- Ba₂SrNSb in P4/mmm, tetragonal: AM05 volume of the conventional unit cell 154.4 Å³, number of atoms in the cell 5, volume per atom 30.88 Å³
- CoCu₅ in Cmmm, orthorhombic: r²SCAN+rVV10 volume of the conventional unit cell (Z = 2) 136.3 Å³